r²SCAN run on monoclinic Li5TiAs3 (100) surface (P2_1/c, No. 14) finished: specific surface energy = 0.66 J/m^2
HSEsol run on orthorhombic PtAu (100) surface (Cmmm, No. 65), 9.7 Å thick film (remark: doubtful: it includes the strain energy of another functional's geometry) finished: specific surface energy = 2.01 J/m^2
r²SCAN run on calcite-type FeBO3 (10-14) surface finished: specific surface energy = 0.80 J/m^2
r²SCAN run on triclinic Ca2Fe3RuSi4 (1-12) surface (P1, No. 1) finished: specific surface energy = 1.39 J/m^2
r²SCAN run on trigonal Pb3Zr2TiO9 (11-20) surface (P3m1, No. 156) finished: specific surface energy = 1.04 J/m^2
r2SCAN+U run on triclinic Cu3Be4Al5O16 (-121) surface (P-1, No. 2) finished: specific surface energy = 1.64 J/m^2
r²SCAN run on orthorhombic Sr3In11 (123) surface (Immm, No. 71), top layer In, then In and 2 In finished: specific surface energy = 0.50 J/m^2
r2SCAN+U run on monoclinic Y2FeCrO6 (211) surface (P2_1/c, No. 14) finished: specific surface energy = 1.53 J/m^2